## K6Na14MgTl18 (space group #200)
r²SCAN results
3p orbital population per K atom (occupied states): 6.0
band center ε_3p − E_VBM of occupied K states: -15.62 eV
6s orbital population per Tl atom (occupied states): 1.5
band center ε_6s − E_VBM of occupied Tl states: -6.00 eV
6p orbital population per Tl atom (occupied states): 2.2
band center ε_6p − E_VBM of occupied Tl states: -1.68 eV

## CsI2 (space group I4/mmm)
r2SCAN+rVV10 results
volume per atom: 51.8 Å³/atom

## NdIrP (space group #109)
r²SCAN results
interband part of Im ε(ω) at a photon energy of 3 eV: 9.4
interband part of Im ε(ω) at a photon energy of 5 eV: 9.2

## Li2MgPuS4 (space group #10)
r²SCAN results
distance to the convex hull: 12 meV per atom
cohesion energy: 4.15 eV atom⁻¹
calculated density: 4.44 g/cm³
SOC-corrected formation energy: -1.675 eV atom⁻¹